Computed values

PBEsol run on Cd1 K1 Li1 O2 (P3m1, No. 156) finished: lowest zone-center optical phonon frequency (negative if imaginary) = 99.75 1/cm
PBEsol run on Hf1 O4 Sn1 (Pmn2_1, No. 31) finished: lowest zone-center optical phonon frequency (negative if imaginary) = 84.53 1/cm, directionally averaged lattice thermal conductivity κ_L at 300 K = 19.32 W m⁻¹ K⁻¹
PBEsol run on C1 Ti1 V1 (Cm, No. 8) finished: lowest zone-center optical phonon frequency (negative if imaginary) = 150.1 1/cm, electron-phonon coupling strength λ = 0.557, electron mean free path λ (300 K) = 1.810 nm
r2SCAN run on Al5 As3 Bi3 In1 (P3m1, No. 156) finished: lowest zone-center optical phonon frequency (negative if imaginary) = 27.39 1/cm
GFN1-xTB (tight binding) run on Al3 As5 Ga1 Tl1 (Imm2, No. 44) finished: lowest zone-center optical phonon frequency (negative if imaginary) = 20.48 1/cm
PET-MAD-S 1.6 (machine-learned potential) run on Ag1 Se4 Si1 Tl1 (I-4, No. 82) finished: lowest zone-center optical phonon frequency (negative if imaginary) = 40.39 1/cm
PET-OMAD-S (machine-learned potential) run on wurtzite BP (P6_3mc, No. 186), (11-20) plane strained biaxially by +1.5% finished: lowest zone-center optical phonon frequency (negative if imaginary) = 194.1 1/cm
PBEsol run on Ge1 Pt5 Si3 (Amm2, No. 38) finished: lowest zone-center optical phonon frequency (negative if imaginary) = -52.89 1/cm
r2SCAN run on ordered Zn0.5Hg0.5SiO3 (R3, No. 146) finished: lowest zone-center optical phonon frequency (negative if imaginary) = 74.07 1/cm
LDA run on Al3 As2 P1 (P3m1, No. 156) finished: lowest zone-center optical phonon frequency (negative if imaginary) = 47.46 1/cm
PBEsol run on Zr3Co4Ge4 (Immm), -2.4% biaxial strain in the (001) plane, other dimensions held finished: lowest zone-center optical phonon frequency (negative if imaginary) = 104.2 1/cm
PET-OMAD-S (machine-learned potential) run on Mg1 Pd6 W1 (P4/mmm, No. 123) finished: lowest zone-center optical phonon frequency (negative if imaginary) = 109.7 1/cm
MACE-MPA-0 (machine-learned potential) run on Au1 F6 Fe1 (R-3, No. 148), +1.6% biaxial strain parallel to (10-10), zero out-of-plane strain finished: lowest zone-center optical phonon frequency (negative if imaginary) = 57.10 1/cm
PET-OMat-S (machine-learned potential) run on ScAu4 (I4/m), +0.8% uniaxial strain along [110] finished: lowest zone-center optical phonon frequency (negative if imaginary) = 66.98 1/cm
vdW-DF3-opt2 run on D022 TaAl3, (100) plane strained biaxially by -1.5% finished: lowest zone-center optical phonon frequency (negative if imaginary) = 166.3 1/cm
PET-OMAD-S (machine-learned potential) run on Mg2 Sn1 Te4 Tl2 (C2/m, No. 12) finished: lowest zone-center optical phonon frequency (negative if imaginary) = 29.28 1/cm
PBEsol run on Bi2 Ge1 Se2 Te2 (R-3m, No. 166) finished: lowest zone-center optical phonon frequency (negative if imaginary) = 30.93 1/cm
PET-MAD-S 1.6 (machine-learned potential) run on ordered InP0.5Sb0.5 (R3m, No. 160) finished: lowest zone-center optical phonon frequency (negative if imaginary) = 30.37 1/cm
PBEsol run on ordered Pd2In0.5Ga0.5Al2 (C2/m, No. 12) finished: lowest zone-center optical phonon frequency (negative if imaginary) = 56.68 1/cm
PBEsol run on Ag1 Mg1 Zn1 (P-6m2, No. 187) finished: lowest zone-center optical phonon frequency (negative if imaginary) = 50.52 1/cm
HSE06 run on Rh1 Sn2 (Fm-3m, No. 225) finished: lowest zone-center optical phonon frequency (negative if imaginary) = 143.6 1/cm
r2SCAN run on ordered CsAcSe0.5S1.5 (Pm, No. 6), uniaxial [100] strain of +1.6%, laterally clamped finished: lowest zone-center optical phonon frequency (negative if imaginary) = 40.30 1/cm, average high-frequency dielectric constant = 4.170, directionally averaged long-wavelength refractive index = 2.042
r2SCAN run on ordered Zn0.5Hg0.5Te (P3m1, No. 156) finished: lowest zone-center optical phonon frequency (negative if imaginary) = 17.11 1/cm
HSE06+D3(BJ) run on beta-HfNBr finished: lowest zone-center optical phonon frequency (negative if imaginary) = 86.36 1/cm
PBEsol run on ordered Mg0.25Hg0.75Se0.25Te0.75 (R3m, No. 160) finished: lowest zone-center optical phonon frequency (negative if imaginary) = 14.80 1/cm, directionally averaged lattice thermal conductivity κ_L at 300 K = 0.639 W m⁻¹ K⁻¹, κ_L perpendicular to c at 300 K = 0.613 W m⁻¹ K⁻¹, lattice thermal conductivity κ_L along c at 300 K = 0.691 W m⁻¹ K⁻¹, κ_l,avg (300 K, no isotope scattering) = 0.640 W m⁻¹ K⁻¹
PET-MAD-S 1.6+D3(BJ) (machine-learned potential) run on ordered InP0.75Sb0.25 (Amm2, No. 38) finished: lowest zone-center optical phonon frequency (negative if imaginary) = 37.66 1/cm, directionally averaged lattice thermal conductivity κ_L at 300 K = 15.98 W m⁻¹ K⁻¹, κ_l,avg (300 K, no isotope scattering) = 16.05 W m⁻¹ K⁻¹
HSE06 run on Zn3Al (Cmmm) (remark: doubtful: it relaxed to a cell whose proportions differ from the given one's by over 8%) finished: lowest zone-center optical phonon frequency (negative if imaginary) = 76.28 1/cm
HSE06 run on Pt1 Si1 Ti1 (P6_3mc, No. 186) finished: lowest zone-center optical phonon frequency (negative if imaginary) = 93.44 1/cm
LDA run on Bi1 K1 Sr1 (F-43m, No. 216) finished: lowest zone-center optical phonon frequency (negative if imaginary) = 97.31 1/cm
EAM (force field) run on B19 TiAu finished: lowest zone-center optical phonon frequency (negative if imaginary) = 49.30 1/cm
PBEsol run on In3AlN3P (P3m1) finished: lowest zone-center optical phonon frequency (negative if imaginary) = 55.52 1/cm
r2SCAN run on C1 Pb4 Si3 (P3m1, No. 156) finished: lowest zone-center optical phonon frequency (negative if imaginary) = 28.98 1/cm